| compound | method | remark | result |
|---|---|---|---|
| TaN (100)–1L-BiOI interface | r2SCAN+rVV10 | - | interfacial separation d$_{int}$ 3.057 Å; work function Φ of the contact 3.177 eV; ΔE$_{vac}$ on adding the sheet 0.799 eV |
| Ir(001) on Li2CO3(001) (zabuyelite structure) | r2SCAN+rVV10 | - | equilibrium interface separation d$_{eq}$ 2.37 Å |
| Ti (0001)/AlN (11$\bar{2}$0) (wurtzite structure) stack | r2SCAN+rVV10 | - | equilibrium interface separation d$_{eq}$ 1.84 Å |
| V (110)/HfO$_{2}$ (110) (polar orthorhombic hafnia structure) stack | r2SCAN+rVV10 | - | equilibrium interface separation d$_{eq}$ 1.24 Å |
| Cr(110) on Si3N4(10−10) (β-silicon nitride structure) | r2SCAN+rVV10 | - | equilibrium interface separation d$_{eq}$ 1.88 Å |
| Ga(010) on AlF3(10−10) (rhombohedral trifluoride structure) | r2SCAN+rVV10 | - | equilibrium interface separation d$_{eq}$ 2.33 Å |
| Pd (111)/HfSiO$_{4}$ (100) (zircon structure) stack | r2SCAN+rVV10 | - | equilibrium interface separation d$_{eq}$ 1.94 Å |
| Ru (0001)/Ta-terminated Ta$_{2}$N (10$\bar{1}$1) (ε-Fe2N structure) stack | r2SCAN+rVV10 | - | equilibrium interface separation d$_{eq}$ 1.82 Å |
| Al (111)/Ta$_{3}$N$_{5}$ (110) (pseudobrookite structure) stack | r2SCAN+rVV10 | - | equilibrium interface separation d$_{eq}$ 2.06 Å |
| Bi(0001) on BaSO4(001) (baryte structure) | r2SCAN+rVV10 | - | equilibrium interface separation d$_{eq}$ 2.65 Å |
| W (110)/GaPO$_{4}$ (01$\bar{1}$2) (berlinite structure) stack | r2SCAN+rVV10 | - | equilibrium interface separation d$_{eq}$ 1.31 Å |
| Rh (001)/Al$_{2}$O$_{3}$ (01$\bar{1}$2) (corundum structure) stack | r2SCAN+rVV10 | - | equilibrium interface separation d$_{eq}$ 1.99 Å |
| W(110) on WO3(010) (monoclinic tungsten trioxide structure) | r2SCAN+rVV10 | - | equilibrium interface separation d$_{eq}$ 1.09 Å |
| Sn (100)/SrO (110) (rock salt structure) stack | r2SCAN+rVV10 | - | equilibrium interface separation d$_{eq}$ 2.51 Å |
| TiAl(101) on BaO-ended BaTiO3(001) (cubic perovskite structure) | r2SCAN+rVV10 | the interface didn't stay intact | equilibrium interface separation d$_{eq}$ 2.48 Å |
| Co(0001) on HfGeO4(001) (scheelite structure) | r2SCAN+rVV10 | - | equilibrium interface separation d$_{eq}$ 1.37 Å |